First-principles data

HSE06, with a core hole gives Ca6La6ScGa6Al6Hf6SbO48 [R-3] a largest O 1s core-level shift between sites in HSE06 of 0.52 eV. r2SCAN shifted to the HSE06 gap gives K3TeO3F3 [R3, rhombohedral] an E_onset (direct absorption, α = 1/μm) of 4.97 eV, a calculated blueshift of the absorption onset from the bandgap of 0.24 eV, an E_onset (direct absorption, α = 10/μm) of 5.94 eV, a linear absorption coefficient (direct transitions, 589 nm) of 0.00 per μm and a maximum theoretical PV efficiency for a 0.5-micrometer-thick absorber (direct absorption only) of 0.0 %. r²SCAN gives Ru2GeP [P21/c] (remark: metallic, and in good metals electrons carry most of the heat) a B/G ratio of 2.10, a longitudinal sound velocity of 6.24 km s⁻¹, a transverse speed of sound of 3.37 km s⁻¹, an average sound velocity of 3.76 km s⁻¹, a Debye characteristic temperature of 464 K and a minimum phonon thermal conductivity of 1.2 W/(m·K). G₀W₀@r2SCAN predicts that SnBa2SbO6 [Fm-3m, cubic] has a G0W0 band narrowing at the Fermi level (r2SCAN starting point) of -7 %, an occupied quasiparticle bandwidth from one-shot GW on r2SCAN of 10.74 eV and a quasiparticle renormalization factor Z at EF from G₀W₀ on top of r²SCAN of 0.68. r2SCAN+rVV10 predicts that ZrSiO4 (100) (I4_1/amd) grown on GeTe (110) (Fm-3m) has a separation work of 0.650 J m-2, a d_min (film–substrate) of 2.09 Å and a dipole-induced potential shift at the interface of 0.00470 eV. r²SCAN gives YSc2Sn [P4/mmm] a volume-normalised absorption cross-section of a small spherical particle in water over 400–700 nm of 19 μm²/μm³ and a volume-normalised absorption cross-section of a small spherical particle in water over 700–1350 nm of 8.1 μm²/μm³. HSE predicts that C16H18 [C2/c] has a calculated lowest direct bandgap of 4.93 eV and a calculated band gap with SOC of 4.78 eV. r²SCAN predicts that ScFe4Zn8 [I4/mmm] has a reflectivity at 450 nm of 57 %, a reflectivity at 550 nm of 55 %, a reflectivity at 633 nm of 52 % and a reflectivity at 650 nm of 52 %.